When lithium zinc orthophosphate [R3] is calculated with DFT-r2SCAN, the unit cell volume (hexagonal axes) is 1467 Å³ and the number of atoms in the cell is 126.
We ran DFT-HSE06 on rock-salt SnS [Fm-3m] (remark: doubtful: the cell's symmetry or starting geometry may have kept it from a lower structure) and found that its volume of the conventional unit cell is 194.8 Å³ and its number of formula units Z is 4.